Mg at the Hf position complexed with a F interstitial defect in monoclinic HfO2 (space group P2_1/c) was studied in r²SCAN (remark: Mg_Hf–F_i(-1) can rearrange into a lower defect; Mg_Hf–F_i can rearrange into a lower defect), where its transition level above valence band (-1/-3) equals 1.31 eV. A vacancy on the Ag sublattice in Ag4Rb2S3 (space group C2/m) (site multiplicity 4, Wyckoff letter i, coordinates 0.49, 0, 0.63) was studied in HSE, where its transition level above valence band (0/-1) equals 0.03 eV and its transition level below conduction band (0/-1) equals 0.91 eV. Experimentally, Ga2O3 (β, C2/m) has a defect level below the conduction band of 10 meV (for Sn, donor, activation energy). Within HSE, Sn at the Ga position in β-Ga2O3 (space group C2/m) (site multiplicity 4, Wyckoff letter i, coordinates 0.34, 0, 0.19) is found to have a transition level above valence band (+1/0) of 4.18 eV and a transition level below conduction band (+1/0) of 0.03 eV. Within DD-RSH-CAM, Si at the Al position in Al2Cu2Te3Se (space group C2) (remark: further charges may be stable) is found to have a transition level above valence band (+1/-1) of 1.55 eV and a transition level below conduction band (+1/-1) of 0.94 eV. Zr at the Al position complexed with a vacancy on the N sublattice in wurtzite AlN (space group P6_3mc) was studied in HSE, where its transition level above valence band (+3/+2) equals 0.54 eV, its transition level below conduction band (+3/+2) equals 5.06 eV, its transition level above valence band (+2/+1) equals 2.69 eV, its transition level below conduction band (+2/+1) equals 2.91 eV, its transition level above valence band (+1/0) equals 3.29 eV and its transition level below conduction band (+1/0) equals 2.31 eV. A Lu interstitial in M-type TaLuO4 was studied in HSE, where its transition level above valence band (-2/-3) equals 5.57 eV and its transition level below conduction band (-2/-3) equals 0.15 eV. A vacancy on the Se sublattice in ordered Mg0.8Zn0.2Se (space group R3m) (3a position with (x, y, z) = (0, 0, 0.75)) was studied in DD-RSH-CAM, where its transition level above valence band (+2/0) equals 2.44 eV, its transition level below conduction band (+2/0) equals 1.56 eV, its transition level above valence band (0/-1) equals 3.98 eV and its transition level below conduction band (0/-1) equals 0.02 eV. Within DD-RSH-CAM, an Al-on-N antisite defect in Al17O21N3 (space group P1) (1a position with (x, y, z) = (0.48, 0.24, 0.51)) (remark: further charges may be stable) is found to have a transition level above valence band (+4/+3) of 0.22 eV, a transition level below conduction band (+4/+3) of 7.31 eV, a transition level above valence band (+3/0) of 6.16 eV, a transition level below conduction band (+3/0) of 1.38 eV, a transition level above valence band (0/-1) of 6.27 eV and a transition level below conduction band (0/-1) of 1.27 eV. Within r2SCAN with HSE06 band edges, Ga at the Ge position in krieselite (Al2GeO4F2) (remark: further charges may be stable) is found to have a transition level above valence band (0/-1) of 2.31 eV and a transition level below conduction band (0/-1) of 4.15 eV. Within HSE, a C interstitial defect in amorphous strontium-titanium-oxygen (20 at.% Sr, 20 at.% Ti and 60 at.% O) (site average) (remark: this method failed its lab check; a learned potential made the glass) is found to have a transition level above valence band (+2/-1) of 3.67 eV, a transition level below conduction band (+2/-1) of 1.14 eV, a transition level above valence band (+1/-2) of 3.70 eV and a transition level below conduction band (+1/-2) of 1.11 eV. Within r2SCAN+rVV10 with HSE06 band edges, I at the Te position in Sr3Te2S (space group I4/mmm) (remark: further charges may be stable) is found to have a transition level above valence band (+1/0) of 2.48 eV and a transition level below conduction band (+1/0) of 0.03 eV. Within r2SCAN with HSE06 band edges, a Ta interstitial in Ta2O9Te2 (space group P2_1/c) is found to have a transition level above valence band (0/-1) of 3.35 eV and a transition level below conduction band (0/-1) of 1.32 eV. K at the Ba position in Hf2BaO5 (space group C2/m) (2a position with (x, y, z) = (0, 0, 0)) was studied in r2SCAN with HSE06 band edges (remark: further charges may be stable), where its transition level above valence band (0/-1) equals 1.01 eV and its transition level below conduction band (0/-1) equals 4.10 eV. Within HSE, a vacancy on the O sublattice in V2CaO6 (space group C2/m) (site multiplicity 4, Wyckoff letter i, coordinates 0.09, 0, 0.73) (remark: further charges may be stable) is found to have a transition level above valence band (+2/+1) of 1.93 eV and a transition level below conduction band (+2/+1) of 2.57 eV. Al at the Ge position in K3Ge(OH)S3·H2O (space group P-1) was studied in HSE (remark: further charges may be stable), where its transition level above valence band (0/-1) equals 1.06 eV and its transition level below conduction band (0/-1) equals 3.21 eV. Sn at the Sb position in Ca2Sb2S5 (space group P2_1/c) (Wyckoff position 4e at (0.12, 0.74, 0.57)) was studied in HSE, where its transition level above valence band (+1/0) equals 0.33 eV, its transition level below conduction band (+1/0) equals 1.81 eV, its transition level above valence band (0/-1) equals 0.68 eV and its transition level below conduction band (0/-1) equals 1.47 eV. A vacancy on the Sb sublattice in wurtzite GaSb was studied in r2SCAN+rVV10 with HSE06 band edges, where its transition level above valence band (0/-1) equals 0.02 eV, its transition level below conduction band (0/-1) equals 0.72 eV, its transition level above valence band (-1/-2) equals 0.09 eV, its transition level below conduction band (-1/-2) equals 0.65 eV, its transition level above valence band (-2/-3) equals 0.20 eV and its transition level below conduction band (-2/-3) equals 0.54 eV. Within r2SCAN with HSE06 band edges, a Ga interstitial in ordered In0.5Ga1.5O3 (space group Cm) (remark: further charges may be stable; The perfect crystal gains by a distortion that a defect or a carrier set off in another calculation, so it is probably unstable at 0 K, and these numbers are for the undistorted form) is found to have a transition level above valence band (+3/+2) of 3.18 eV, a transition level below conduction band (+3/+2) of 0.17 eV, a transition level above valence band (+2/+1) of 3.27 eV, a transition level below conduction band (+2/+1) of 0.08 eV, a transition level above valence band (+1/0) of 3.33 eV and a transition level below conduction band (+1/0) of 0.02 eV. N on O's site in Ba2DySbO6 (space group Fm-3m) was studied in HSE (remark: 4f levels left out), where its transition level above valence band (+1/0) equals 1.24 eV, its transition level below conduction band (+1/0) equals 4.39 eV, its transition level above valence band (0/-1) equals 2.17 eV and its transition level below conduction band (0/-1) equals 3.47 eV. Interstitial Be in CdBeSe2 (space group Pna21) was studied in r2SCAN with HSE06 band edges (remark: further charges may be stable), where its transition level above valence band (+2/+1) equals 1.80 eV, its transition level below conduction band (+2/+1) equals 1.01 eV, its transition level above valence band (+1/-1) equals 2.55 eV and its transition level below conduction band (+1/-1) equals 0.27 eV. Sn at the In position in GaIn2F5 (space group C2/c) was studied in r2SCAN+rVV10 with HSE06 band edges (remark: further charges may be stable), where its transition level above valence band (+1/0) equals 2.01 eV and its transition level below conduction band (+1/0) equals 0.90 eV. I at the Te position complexed with a vacancy on the Cd sublattice in zinc blende CdTe was studied in HSE, where its transition level above valence band (+1/-1) equals 0.31 eV and its transition level below conduction band (+1/-1) equals 1.20 eV. Within r2SCAN with HSE06 band edges, B at the Sn position in half-Heusler SnNiZr (space group F-43m) is found to have a transition level above valence band (0/-1) of 0.03 eV and a transition level below conduction band (0/-1) of 0.55 eV. Within HSE, interstitial Ga in SrGa2O4 (space group P21) is found to have a transition level above valence band (+3/+1) of 2.86 eV and a transition level below conduction band (+3/+1) of 1.95 eV. A vacancy on the C sublattice in AlScCO (space group P6_3mc) was studied in DD-RSH-CAM, where its transition level above valence band (+2/+1) equals 1.97 eV and its transition level below conduction band (+2/+1) equals 0.52 eV. Ga on Sn's site next to In on Sn's site in rutile SnO2 (space group P42/mnm) was studied in r²SCAN, where its transition level above valence band (-1/-2) equals 0.55 eV. Ni at the Y position in β-Y2Si2O7 (space group C2/m) was studied in HSE, where its transition level above valence band (0/-1) equals 0.86 eV, its transition level below conduction band (0/-1) equals 5.73 eV, its transition level above valence band (-1/-2) equals 5.53 eV and its transition level below conduction band (-1/-2) equals 1.06 eV. Within r2SCAN with HSE06 band edges, F on O's site in Ba3V2O8 (space group R-3m) (site 6c at 0 0 0.33) (remark: further charges may be stable) is found to have a transition level above valence band (+1/0) of 3.93 eV and a transition level below conduction band (+1/0) of 1.45 eV. Sm at the Cd position in spinel Sc2CdSe4 was studied in r2SCAN+rVV10 with HSE06 band edges (remark: 4f levels left out), where its transition level above valence band (+1/0) equals 1.34 eV and its transition level below conduction band (+1/0) equals 0.01 eV. Within r2SCAN with HSE06 band edges, a H interstitial defect in SrO2 (space group C2/c) is found to have a transition level above valence band (0/-1) of 1.70 eV and a transition level below conduction band (0/-1) of 3.48 eV. Within HSE, Cl at the O position complexed with an O interstitial in monoclinic ZrO2 (remark: Cl_O–O_i(+5) has rearranged away from the named sites; the host may rearrange around Cl_O–O_i(+5); Cl_O–O_i(+5) may not be converged; Cl_O–O_i(+3) has rearranged away from the named sites) is found to have a transition level above valence band (+5/+3) of 0.35 eV and a transition level below conduction band (+5/+3) of 4.86 eV. F at the S position in Ag5KS3 (space group P-62c) (6h site at (0.09, 0.87, 0.25)) was studied in HSE, where its transition level above valence band (+1/0) equals 1.18 eV and its transition level below conduction band (+1/0) equals 0.03 eV.